Computed values

formula & space group & method & result \\
\hline
MgCd(NO$_2$)$_4$·2H$_2$O & C2/c, #15 & DFT (r2SCAN) & average Bader charge of Mg 1.78 e; average Bader charge of Cd 1.33 e; average Bader charge of N 0.55 e; average Bader charge of H 0.64 e; average Bader charge of O -0.79 e \\
Ba$_2$IrZn & R3m, #160 & r2SCAN+rVV10 & average Bader charge of Ba 0.84 e; average Bader charge of Ir -1.59 e; average Bader charge of Zn -0.08 e \\
BaCa(CO$_3$)$_2$ & P2$_1$/m, #11 & DFT (r2SCAN) & average Bader charge of Ba 1.68 e; average Bader charge of Ca 1.66 e; average Bader charge of C 2.35 e; average Bader charge of O -1.34 e \\
Al2VF9 & P-3m1 & r2SCAN+U & average Bader charge of Al 2.66 e; average Bader charge of V 2.20 e; average Bader charge of F -0.84 e \\
VAgAu$_2$ & P4/mmm, #123 & DFT (r2SCAN) & average Bader charge of V 1.14 e; average Bader charge of Ag 0.13 e; average Bader charge of Au -0.63 e \\
Y2Ni3AgSn4 & P-4m2 & DFT (r2SCAN) & average Bader charge of Y 1.71 e; average Bader charge of Ni -0.67 e; average Bader charge of Ag -0.56 e; average Bader charge of Sn -0.21 e \\
C18H10F8N2O2 & C2/c & r2SCAN+rVV10 & average Bader charge of C 0.53 e; average Bader charge of H 0.08 e; average Bader charge of O -1.23 e; average Bader charge of N -1.28 e; average Bader charge of F -0.67 e \\
SrZn$_2$Si$_2$ & I4/mmm, #139 & DFT (r2SCAN) & average Bader charge of Sr 1.37 e; average Bader charge of Zn 0.06 e; average Bader charge of Si -0.74 e \\
TiNiGe2 & P4/nmm & DFT (r2SCAN) & average Bader charge of Ti 1.37 e; average Bader charge of Ni -0.29 e; average Bader charge of Ge -0.54 e \\
CoS & P4/m & DFT (r2SCAN) & average Bader charge of Co 0.85 e; average Bader charge of S -0.85 e \\
K$_2$Na$_4$Ge$_2$O$_7$ & P2$_1$, #4 & DFT (r2SCAN) & average Bader charge of K 0.84 e; average Bader charge of Na 0.87 e; average Bader charge of Ge 2.37 e; average Bader charge of O -1.41 e \\
Ni$_5$Cu & Cmmm, #65 & DFT (r2SCAN) & average Bader charge of Ni -0.01 e; average Bader charge of Cu 0.03 e \\